DFT results

the Boltzmann equation for a metal (on r²SCAN's electron-phonon coupling, with PBEsol's spin-orbit correction) predicts that Pt₈Pd₄Zr₃Sc (I4/mmm) (spin-orbit: if heavy) has a phonon-limited electrical resistivity at 300 K (r2SCAN, including any spin-orbit correction) of 7.63 uOhm cm, a lowest principal value of ρe-ph at 300 K from r2SCAN with any correction for spin-orbit interaction of 7.14 uOhm cm, a ratio of worst-direction to best-direction resistivity in r2SCAN, after any SOC correction of 1.24, an electronic mean free path ℓ at T = 300 K of 58.1 nm, a Drude relaxation time at 300 K (r2SCAN, with any spin-orbit correction) of 63.9 fs and a r2SCAN square-wire resistivity ρ (w = 8 nm, T = 300 K, any SOC correction included) of 24.4 uOhm cm.
phonons alone in r²SCAN, at 300 K predicts that ZrSc₃O (C2/m) (spin-orbit: if heavy) has a phonon-limited electrical resistivity at 300 K (r2SCAN, including any spin-orbit correction) of 147.73 uOhm cm and an electron mean free path λ at 300 K (r2SCAN, with any SOC correction) of 1.8 nm.